Task: estimate the r2SCAN meta-GGA result for SrPt5Ge3 [Cmcm].
Answer: density of states at the Fermi level with spin-orbit coupling 0.36 per eV per atom

Q: What does HISS give for Ag2HgSnS4 [I-42m] (+0.5% uniaxial strain along [001])?
A: The theoretical Eg (direct) is 1.551 eV, the strain energy per atom is 0.065 meV/atom and the longitudinal stress in uniaxial tension (+) or compression (−) is 0.171 GPa.
Measurements on unstrained Ag2HgSnS4 (wurtzite-stannite, Pmn21) find a band gap of 1.32 eV.